Simulation summary

When rhombohedral Y3CaBa3Te8 (R-3m, no. 166) is calculated with r2SCAN+rVV10, the CIE 1976 lightness is 55, the a* (CIELAB colour) is 1, the b* (CIELAB color) is -13 and the CIE 1976 a,b chroma is 13.

When orthorhombic InIr2La2 (Immm, no. 71) is calculated with r²SCAN, the CIE 1976 lightness is 73, the a* (CIELAB colour) is 3, the b* (CIELAB color) is -4 and the CIE 1976 a,b chroma is 5.

When tetragonal Ga2AgNb (P4/mmm, no. 123) is calculated with r²SCAN, the CIE 1976 lightness is 73, the a* (CIELAB colour) is -1, the b* (CIELAB color) is -2 and the CIE 1976 a,b chroma is 2.

We ran r²SCAN on hexagonal Al4Pd6Sr (P-6m2, no. 187) and found that its CIE 1976 lightness is 78, its a* (CIELAB colour) is 1, its b* (CIELAB color) is 4 and its CIE 1976 a,b chroma is 4.

We ran r²SCAN on tetragonal Zn5Hf4Y (P4/mmm, no. 123) and found that its CIE 1976 lightness is 79, its a* (CIELAB colour) is 0.00, its b* (CIELAB color) is 2 and its CIE 1976 a,b chroma is 2.

When cubic PdRhScY (F-43m, no. 216) is calculated with r²SCAN, the CIE 1976 lightness is 73, the a* (CIELAB colour) is 4, the b* (CIELAB color) is 14 and the CIE 1976 a,b chroma is 15.

We ran r²SCAN on Mo2Zn9Ga3 (P-3m1) and found that its CIE 1976 lightness is 70, its a* (CIELAB colour) is 1, its b* (CIELAB color) is -9 and its CIE 1976 a,b chroma is 9.

We ran r²SCAN on monoclinic GaPd2Mg2 (C2/c, no. 15) and found that its CIE 1976 lightness is 85, its a* (CIELAB colour) is 0.00, its b* (CIELAB color) is 6 and its CIE 1976 a,b chroma is 6.